- Ag3Cu2PuO6 in C2/m: r2SCAN shifted to the HSE06 gap theoretical energy difference ΔE (absorption onset minus band gap) 0.02 eV, E$_{onset}$ (direct absorption, α = 10/μm) 2.89 eV, α$_{direct}$ at λ = 589 nm 0.00 per μm, maximum theoretical PV efficiency for a 0.5-micrometer-thick absorber (direct absorption only) 15.7 %
- MgLa$_{2}$HfO$_{6}$ in C2/m, No. 12: rVV10 (remark: doubtful) reciprocal of the direction-averaged inverse hole effective mass 2.138 m₀
- MgCdS2 in P41212, (100) surface: r2SCAN+rVV10 surface energy σ 0.49 J/m2
- Ta$_{2}$Sb$_{2}$S$_{7}$ in Imm2, No. 44, N-on-S substitution (NS), Wyckoff position 4d (0, 0.11, 0.85), growth conditions most favorable for the defect: r2SCAN+rVV10 with HSE06 band edges (remark: further charges may be stable) E$_{form}$ (E$_{F}$ at midgap) 1.28 eV